DFT results

Cr4SiSe8 (space group F-43m), T = 600 K
functional: r2SCAN
50% thermal conductivity accumulation frequency at 100 nm grain size: 49 1/cm
90% thermal conductivity accumulation frequency at 100 nm grain size: 93 1/cm

platinous bromide (space group P21/c)
functional: r²SCAN+rVV10
average net Bader charge per Pt atom: 0.34 e
average net Bader charge per Br atom: -0.17 e

VNiOSeBr (space group Pmmn)
functional: r²SCAN, from the optical spectrum
Drude plasma frequency: 2.13 eV

TaB2 (10-12) with a TiAl (001) overlayer
functional: r²SCAN+rVV10
interface separation energy: 5.53 J m⁻²
minimum interfacial distance: 2.20 Å
V_CPD: -0.296 eV

Ti3AgS6 (space group P-31c)
functional: r2SCAN
real part of the dielectric function at 633 nm: 4.8
imaginary part of the relative permittivity at 633 nm: 7.4

(001)-oriented GaSr2SbO6 surface (space group I4/m), outermost layer GaSbO4, subsurface Sr2O2, from the bulk band edges
functional: r2SCAN
surface EA: 4.1 eV

Ti6AuSb (space group Pm-3)
functional: r2SCAN
volumetric mass density: 7.40 g cm⁻³
formation energy with respect to competing phases: 1 meV per atom
cohesive energy E_c: 4.67 eV per atom
total density of states (TDOS) at E_F: 0.71 per eV per atom

Au5Cu2Mn (space group Pbam)
functional: r2SCAN
magnetic moment: 0.0 μB per atom

Sb4Te3Se3 (space group Cm), valence-band holes
functional: r²SCAN + SOC
remark: The undoped crystal's own electrons and holes change the coefficient by 10 μV/K or more up to 10¹⁸ per cm³ at 300 K, up to 10¹⁹ at 600 K and up to 10²⁰ at 900 K, and the second set's often at heavier doping and lower temperature too. Those values hang on the gap, and on giving electrons and holes the same relaxation time. r2SCAN usually makes a gap too narrow. HSE06 gives these bands a gap of 0.06 eV
peak thermoelectric power factor per relaxation time at room temperature: 19 ×10¹⁰ W/(m K² s)
peak thermoelectric power factor per relaxation time at 600 K: 42 ×10¹⁰ W/(m K² s)
peak thermoelectric power factor per relaxation time at 900 K: 58 ×10¹⁰ W/(m K² s)

VCu2Cs2Te4 (space group C222)
functional: HSE06
calculated min. direct gap: 1.04 eV

LuCa2Se2S (space group P-3m1)
functional: r2SCAN
volume per atom: 23 Å^3/atom

cadmium metavanadate (space group Pbcn)
functional: r2SCAN
effective electron mass in the c direction: 2.1 m₀
electron effective mass along [010]: 3.1 m₀
electron effective mass along a: 9.4 m₀

Fe3BO3F3 (space group P63/m)
functional: r²SCAN+U
hole effective mass along the c axis: 12 m₀

Ba2CuTe2F2 (space group P-4m2)
functional: r²SCAN+rVV10
reflectance at a wavelength of 450 nm: 18 %
reflectance at a wavelength of 550 nm: 12 %
reflectance at a wavelength of 633 nm: 16 %
reflectance at a wavelength of 650 nm: 15 %

Y4ZnGa3 (space group Imm2), (010) surface, 8.6 Å film
functional: PBEsol
electron work function: 3.4 eV

BaAg2GeSeS3 (space group P1), holes
functional: r²SCAN + SOC
remark: The undoped crystal's own electrons and holes change the coefficient by 10 μV/K or more up to 10¹⁸ per cm³ at 900 K, and the second set's often at heavier doping and lower temperature too. Those values hang on the gap, and on giving electrons and holes the same relaxation time. r2SCAN usually makes a gap too narrow. HSE06 gives these bands a gap of 1.46 eV
thermoelectric power (TEP) at 900 K with doping of 1e+18 per cubic centimetre: 506 uV/K
thermoelectric power (TEP) at 900 K with doping of 1e+19 per cubic centimetre: 347 uV/K
thermoelectric power (TEP) at 900 K with doping of 1e+20 per cubic centimetre: 165 uV/K

CsTbZnSe3 (space group Cmcm), Cs on Tb's site
functional: r²SCAN+rVV10 with HSE06 band edges
remark: further charges may be stable
emission FWHM at room temperature for electron capture in charge state -1: 0.43 eV

Ti4SiN3 (space group P63/mmc)
functional: r2SCAN
nearest-neighbour Ti–N distance: 2.08 Å
nearest-neighbour Ti–Si distance: 2.66 Å

Pt2BaS3 (space group P41212), N at the S position, Wyckoff site 4a, (x, y, z) = (0.74, 0.74, 0), atomic chemical potentials minimizing the defect formation energy
functional: r²SCAN with HSE06 band edges
defect formation energy at the valence band maximum (q = -1): 3.47 eV

Sb4Te3 (space group R-3m)
functional: HSE06 + SOC
equilibrium electron-hole pair density of the undoped crystal at room temperature: 1.1e+18 cm⁻³
equilibrium electron-hole pair density of the undoped crystal at 600 K: 1.3e+19 cm⁻³
equilibrium electron-hole pair density of the undoped crystal at 900 K: 4.3e+19 cm⁻³

ZnLi2Si (space group P63/mmc)
functional: r2SCAN
mean energy for a set of vacant lattice sites: 1.24 eV

(111)-oriented In3Ag surface (space group Pm-3m)
functional: PBEsol
E_surf: 0.4 J m⁻²

Bi2AgCs5 (space group R-3m)
functional: r²SCAN shifted to the HSE06 gap + SOC
calculated excess of the optical onset over the energy gap: 0.52 eV
direct optical absorption onset E_onset at 10 μm⁻¹: 1.63 eV
direct contribution to the absorption coefficient at 589 nm: 26 per μm
limiting efficiency of a 0.5-micrometre-thick solar cell based on the direct absorption spectrum: 17.1 %

Au6AgCa3Ge4 (space group Imm2)
functional: r2SCAN
Ag 4d orbital occupancy per atom: 9.8
Ag 4d-band center vs. E_F (occupied states): -4.86 eV
Au 5d orbital occupancy per atom: 9.7
Au 5d-band center vs. E_F (occupied states): -4.86 eV
Ge 4s orbital occupancy per atom: 1.6
Ge 4s-band center vs. E_F (occupied states): -8.71 eV